ScV2B6 in P6/mmm
functional: PET-OMat-S (machine-learned potential)
volume of the conventional unit cell (9 atoms): 76.24 Å³

AgZn in Cmcm, #63
functional: r2SCAN meta-GGA
cell volume: 125.0 Å³
number of atoms in the cell: 8
volume per atom: 15.62 Å³

RbCdGeAs2 in P-1
functional: GGA-PBE
volume of the conventional unit cell: 587.4 Å³
number of formula units Z: 4

SrNiPdSi in P-6m2, #187
functional: r2SCAN meta-GGA
unit cell volume: 158.5 Å³
number of atoms in the cell: 8
volume per atom: 19.81 Å³

TeSe2 in Pa-3
functional: rev-vdW-DF2
unit cell volume (12 atoms): 327.4 Å³

Zr5O2N in C2/c
functional: r2SCAN meta-GGA
unit cell volume (32 atoms): 481.0 Å³
volume per atom: 15.03 Å³

LuNi2O4 in C2/m, #12
functional: PBE+U
volume of the conventional unit cell: 167.9 Å³
number of atoms in the cell: 14

Cs2LiMnCl6 in Fm-3m, #225
functional: SevenNet-l3i5 (machine-learned potential)
volume of the conventional unit cell (40 atoms): 1085 Å³

C12H24HgI2O6 in C2/m
functional: r²SCAN+rVV10
unit cell volume: 908.1 Å³
number of formula units Z: 2
volume per atom: 10.09 Å³

copper(II) orthovanadate (Cu3V2O8) in P-1, #2
functional: CHGNet 0.3.0 (machine-learned potential)
unit cell volume (13 atoms): 171.8 Å³

Ba2Mg5In3 in Ibam
functional: r2SCAN meta-GGA
unit cell volume (40 atoms): 1210 Å³

HfTa2NbC4 in R3m, #160
functional: LAK
volume of the conventional unit cell (hexagonal axes): 280.1 Å³
number of formula units Z: 3

CdCN2 in R-3m
functional: r2SCAN meta-GGA
volume of the unit cell (hexagonal axes): 159.7 Å³
number of atoms in the cell: 12
volume per atom: 13.31 Å³

Pr5Zr3Ni16As12 in P-62m, #189
functional: r2SCAN meta-GGA
unit-cell volume (Z = 1): 567.7 Å³

MoRuSi in Pnma, #62
functional: r2SCAN meta-GGA
cell volume V: 167.2 Å³
number of atoms in the cell: 12
volume per atom: 13.93 Å³

alpha-gallium phosphate in P3_121, #152
functional: MACE-MPA-0 (machine-learned potential)
volume of the conventional unit cell (18 atoms): 247.9 Å³
volume per atom: 13.77 Å³

rock-salt yttrium antimonide in Fm-3m, #225
functional: GGA-PBEsol
unit cell volume (Z = 4): 229.0 Å³

W3Al4Ge2 in C2, #5
functional: r2SCAN meta-GGA
unit cell volume: 269.8 Å³
number of formula units Z: 2

HfMoN2 in P-6m2, #187
functional: GGA-PBEsol
unit cell volume: 42.24 Å³
number of formula units Z: 1

PdNiSn in P4/nmm
functional: AM05
unit cell volume (Z = 2): 93.19 Å³

Zr4TeSe3 in Pmm2
functional: SevenNet-0 (machine-learned potential)
conventional cell volume (8 atoms): 171.4 Å³
volume per atom: 21.43 Å³

vanadium(III) oxychloride (VOCl) in Pmmn, #59
functional: r²SCAN+U+rVV10
unit cell volume (6 atoms): 98.34 Å³

In2Al6N5As3 in P3m1, #156
functional: r2SCAN meta-GGA
unit cell volume (Z = 1): 250.3 Å³

CaPt3Si2 in P6/mmm, #191
functional: GGA-PBEsol
volume of the unit cell (6 atoms): 100.4 Å³
volume per atom: 16.74 Å³